Task: estimate the PBEsol result for Rb$_4$IF$_3$ (#221).
Answer: unit cell volume (Z = 1) 260.1 Å³

Q: What does r²SCAN give for CsRb$_2$HgF$_6$ (#14)?
A: The unit-cell volume is 435.0 Å³, the number of atoms in the cell is 20 and the volume per atom is 21.75 Å³.

Task: estimate the PET-MAD-S 1.6 (machine-learned potential) result for TeO2 (Fdd2).
Answer: conventional cell volume 380.6 Å³ and number of atoms in the cell 24

Q: What does r2SCANh give for Ag16Cd8Si7CS32 (Cm)?
A: The unit cell volume is 2802 Å³ and the number of formula units Z is 2.

Q: What does rev-vdW-DF2 give for BaSrHfS$_4$ (#63)?
A: The unit-cell volume is 748.2 Å³ and the number of atoms in the cell is 28.

Q: What does PET-MAD-S 1.6 (machine-learned potential) give for CaMg$_2$N$_2$ (#164)?
A: The unit cell volume (5 atoms) is 65.71 Å³.

Q: What does r²SCAN give for Y4SiO8 (C2/m)?
A: The unit cell volume (26 atoms) is 355.2 Å³.

Task: estimate the GFN1-xTB (tight binding) result for Al$_6$P$_5$Sb (#156).
Answer: unit cell volume 263.6 Å³ and number of atoms in the cell 12

Q: What does MEAM (force field) give for MnFe$_2$Ni (#166)?
A: The unit-cell volume (hexagonal axes) is 141.3 Å³ and the number of formula units Z is 3.

Q: What does PET-MAD-S 1.6 (machine-learned potential) give for AgSn$_2$Sb (#74)?
A: The unit cell volume is 842.5 Å³ and the number of atoms in the cell is 32.

Q: What does r²SCAN give for SrVOSe$_2$ (#12)?
A: The volume of the unit cell is 390.8 Å³ and the number of atoms in the cell is 20.

Task: estimate the revTPSS result for Sn3PbO8 (Pm).
Answer: unit cell volume 148.1 Å³ and number of atoms in the cell 12

Q: What does PBEsol give for ScAlSi (#63)?
A: The unit-cell volume is 204.5 Å³ and the number of formula units Z is 4.

Task: estimate the OFR2 result for Ba$_2$AlTaO$_6$ (#225).
Answer: unit cell volume (40 atoms) 501.7 Å³ and volume per atom 12.54 Å³

Task: estimate the r²SCAN result for ErAlSi$_2$ (#164).
Answer: conventional cell volume 153.9 Å³, number of atoms in the cell 8 and volume per atom 19.24 Å³

Task: estimate the r²SCAN result for Mg2CoNi3 (R-3m).
Answer: unit-cell volume (hexagonal axes, Z = 3) 234.5 Å³

Task: estimate the rigid-ion Morse (force field) result for CoZnO$_2$ (#156) (remark: not the ground state).
Answer: unit cell volume 47.18 Å³ and number of atoms in the cell 4

Q: What does r²SCAN give for Ca$_3$Pd$_6$Bi$_5$ (#71)?
A: The volume of the unit cell (28 atoms) is 639.5 Å³.

Q: What does r2SCAN-L give for YAu5 (P4/mmm)?
A: The unit-cell volume is 119.2 Å³, the number of atoms in the cell is 6 and the volume per atom is 19.86 Å³.

Q: What does PET-MAD-S 1.6 (machine-learned potential) give for Hf$_5$Ti$_3$Mo$_6$ (#6)?
A: The volume of the unit cell is 245.4 Å³, the number of formula units Z is 1 and the volume per atom is 17.53 Å³.

Q: What does r²SCAN give for GaMo3N5 (Pna21)?
A: The unit cell volume is 784.8 Å³, the number of atoms in the cell is 72 and the volume per atom is 10.90 Å³.

Task: estimate the MACE-MPA-0 (machine-learned potential) result for BaSrNb$_2$O$_6$ (#123).
Answer: volume of the unit cell 139.3 Å³ and number of formula units Z 1

Q: What does PBEsol give for Pb$_3$SiO (#221)?
A: The volume of the conventional unit cell (5 atoms) is 118.5 Å³.

Q: What does r²SCAN give for CaBe$_2$As$_2$ (#164)?
A: The conventional cell volume (5 atoms) is 88.58 Å³.